Li8Cu3HgGe4 (P-43m) / r²SCAN+rVV10 / unit-cell volume 217.6 Å³ / number of atoms in the cell 16